Calculated properties

compound, space group, theory, net spin moment [μ_B/atom]
Pd12Pt5Au intermetallic, No. 12, r2SCAN meta-GGA, 0.38